Q: What does r2SCAN give for monoclinic Ni5Rh4Zn in C2/m?
A: The Ni 3d partial density of states at the Fermi level per eV per Ni atom is 1.09, the Rh 4d partial density of states at the Fermi level per eV per Rh atom is 0.96 and the Zn 3d partial density of states at the Fermi level per eV per Zn atom is 0.025.

Task: estimate the r2SCAN result for hexagonal CoGeMn in P-62m.
Answer: density of states at the Fermi level 0.27 per eV per atom

Q: What does r2SCAN give for hexagonal C2Nb4SSn in P-6m2?
A: The density of states N(E) averaged over approximately EF ± 0.2 eV is 0.418 states/eV per atom.

Q: What does r2SCAN with HSE06 band edges give for substitutional Ge on the P site (Ge(P)) in β-zinc diphosphide (site 4e at 0.08 0.74 0.89, in the growth that favours it most) (remark: further charges may be stable)?
A: The defect formation energy at the valence band maximum (q = 0) is 0.90 eV and the defect formation energy at the valence band maximum (q = -1) is 1.88 eV.

Task: estimate the r2SCAN result for tetragonal HfNi2Zr2 in P4/mbm.
Answer: average net Bader charge per Hf atom 0.62 e, average net Bader charge per Zr atom 1.30 e and average net Bader charge per Ni atom -1.61 e

Q: What does r2SCAN with HSE06 band edges give for interstitial H in ZnTi(BO3)2 in P21/c (remark: further charges may be stable)?
A: The E(+1/0) - E_VBM is 3.27 eV and the E_CBM - E(+1/0) is 1.11 eV.

Q: What does r2SCAN give for tetragonal copper magnesium tin selenide in P-42m?
A: The average on-site IFC (Cu) is 59 N/m, the average on-site IFC (Mg) is 97 N/m, the average on-site IFC (Sn) is 165 N/m and the average on-site IFC (Se) is 122 N/m.

Task: estimate the r2SCAN result for orthorhombic CrCuS4Ti in Pnma.
Answer: formation energy relative to the convex hull 59 meV atom⁻¹, cohesive energy 4.50 eV per atom and mass density 4.00 g/cc
In the lab, CrCuS4Ti (spinel, Fd-3m) shows a density of 3.93 g/cm³ (X-ray density).

Task: estimate the r2SCAN result for orthorhombic GeNi5 in Cmme.
Answer: slope of ln(magnetic moment) vs. ln(volume) 2.30 and inverse volume compressibility 209 GPa

Q: What does vdW-DF give for tetragonal ScZnZr2 in I-4m2 (remark: doubtful: it includes the strain energy of another functional's geometry)?
A: The ΔEf is -0.14 eV per atom.

Q: What does r2SCAN give for Sr3ScIn4 in P4/mmm?
A: The unscreened Drude plasma energy is 4.27 eV, the smallest eigenvalue of the unscreened plasma frequency tensor is 3.28 eV, the lowest plasmon frequency is 10.67 eV, the negative of the ratio of the real to the imaginary part of the permittivity at 633 nm is 0.42, the solar-weighted absorptance of an optically thick sample is 39 % and the luminous transmittance of a 10 nm thick film is 32 %.

Q: What does r2SCAN give for V2WRu in P4/mmm?
A: The width of the hyperbolic region is 0.00 eV and the average imaginary part of the interband relative permittivity (800–2500 nm) is 68.